| Compound | Space group | Functional | Remark | Result |
|---|---|---|---|---|
| ZnCu<sub>3</sub>S<sub>4</sub> | P-43m | DFT-PBEsol | - | conventional cell volume 139.6 Å³; number of atoms in the cell 8 |
| Ta<sub>2</sub>Nb<sub>10</sub>RhAu<sub>3</sub> | Pmmm | DFT-r2SCAN | - | conventional cell volume (Z = 1) 281.1 Å³; volume per atom 17.57 Å³ |
| Rb<sub>2</sub>KCu<sub>3</sub>Sb<sub>2</sub> | R-3m | DFT-PBEsol | - | conventional cell volume (hexagonal axes) 704.8 Å³; number of atoms in the cell 24; volume per atom 29.37 Å³ |
| RbAuO | I4/mmm | rev-vdW-DF2 | - | conventional cell volume (Z = 8) 575.5 Å³; volume per atom 23.98 Å³ |
| Mn<sub>7</sub>As<sub>3</sub>P | Amm2 | PET-OMat-S (machine-learned potential) | - | conventional cell volume (Z = 2) 297.4 Å³ |
| Sr<sub>2</sub>PdLi | P4/mmm | vdW-DF2 | - | conventional cell volume 127.8 Å³; number of formula units Z 1 |
| ordered SrPdMnSi<sub>1.5</sub>Ge<sub>0.5</sub> | C2 | HISS | doubtful | conventional cell volume (20 atoms) 388.0 Å³ |
| Al<sub>5</sub>Ge | Cmmm | DFT-PBEsol | - | conventional cell volume 197.6 Å³; number of atoms in the cell 12 |
| HfSi<sub>4</sub>C<sub>5</sub> | I-4 | GFN1-xTB (tight binding) | - | conventional cell volume (Z = 2) 242.5 Å³ |
| ordered InSb<sub>0.5</sub>As<sub>0.5</sub> | P-4m2 | PET-OMat-S (machine-learned potential) | - | conventional cell volume 132.2 Å³; number of atoms in the cell 4; volume per atom 33.04 Å³ |
| Ta<sub>2</sub>Co | I4/mcm | EAM (force field) | - | conventional cell volume 188.8 Å³; number of formula units Z 4 |
| In4TeS3 | Pm | DFT-r2SCAN | - | conventional cell volume 218.5 Å³; number of formula units Z 1 |
| Sb2SSeTe | R3m | r²SCAN+D3(BJ) | - | conventional cell volume (hexagonal axes) 415.3 Å³; number of formula units Z 3 |
| YCu<sub>2</sub>GeP | I4mm | DFT-r2SCAN | - | conventional cell volume (10 atoms) 159.3 Å³ |
| BaRh<sub>2</sub>Cu | R-3m | DFT-r2SCAN | - | conventional cell volume (hexagonal axes) 675.0 Å³; number of atoms in the cell 36 |
| barium hexafluorostannate | Fm-3m | PET-MAD-S 1.6 (machine-learned potential) | - | conventional cell volume (32 atoms) 767.2 Å³ |
| BaLa<sub>3</sub>SbTe<sub>3</sub> | P6<sub>3</sub>mc | r²SCAN+rVV10 | - | conventional cell volume 580.2 Å³; number of formula units Z 2 |
| SnMoSe<sub>4</sub> | P-3m1 | PBE+D3(BJ) | - | conventional cell volume 264.8 Å³; number of atoms in the cell 12 |
| Na<sub>7</sub>TaO<sub>6</sub> | R3 | optB88-vdW | - | conventional cell volume (hexagonal axes) 558.3 Å³; number of atoms in the cell 42 |
| Sc<sub>3</sub>Ni<sub>2</sub> | R-3 | DFT-r2SCAN | - | conventional cell volume (hexagonal axes) 810.9 Å³; number of atoms in the cell 45 |
| Ni<sub>5</sub>Ir | C2/m | DFT-r2SCAN | - | conventional cell volume (Z = 2) 135.5 Å³ |
| Cu<sub>5</sub>Sc<sub>3</sub>In<sub>2</sub>O<sub>10</sub> | C222<sub>1</sub> | DFT-r2SCAN | - | conventional cell volume 1050 Å³; number of atoms in the cell 80 |
| Ga<sub>3</sub>Al<sub>3</sub>N<sub>4</sub>P<sub>2</sub> | P3m1 | PET-OMat-S (machine-learned potential) | - | conventional cell volume 165.9 Å³; number of formula units Z 1 |
| CsSm<sub>2</sub>CuSe<sub>4</sub> | Cmcm | DFT-r2SCAN | - | conventional cell volume 911.4 Å³; number of formula units Z 4 |
| Sr<sub>2</sub>ZrHfO<sub>6</sub> | P4mm | SevenNet-l3i5 (machine-learned potential) | - | conventional cell volume 145.5 Å³; number of formula units Z 1 |
| K<sub>3</sub>AuC<sub>4</sub>N<sub>4</sub> | R3c | r²SCAN+SOC | - | conventional cell volume (hexagonal axes) 1443 Å³; number of atoms in the cell 72 |
| Na<sub>2</sub>UPo<sub>3</sub> | C2/m | r²SCAN+rVV10 | - | conventional cell volume 820.1 Å³; number of formula units Z 4 |
| ordered Ba<sub>0.5</sub>Sr<sub>0.5</sub>CoO<sub>3</sub> | P-6m2 | r²SCAN+U | - | conventional cell volume (10 atoms) 126.2 Å³ |
| Ba<sub>4</sub>N<sub>2</sub>HBr | R-3m | DFT-PBEsol | - | conventional cell volume (hexagonal axes, 24 atoms) 613.4 Å³; volume per atom 25.56 Å³ |
| KGaTe<sub>2</sub> | I4/mcm | r²SCAN+rVV10 | - | conventional cell volume (Z = 4) 503.5 Å³; volume per atom 31.47 Å³ |
| Li4AgCu | Amm2 | PET-MAD-S 1.6 (machine-learned potential) | - | conventional cell volume (Z = 2) 179.3 Å³ |
| LiZn<sub>2</sub>InSe<sub>4</sub> | I-42m | r²SCAN+rVV10 | - | conventional cell volume 382.7 Å³; number of atoms in the cell 16 |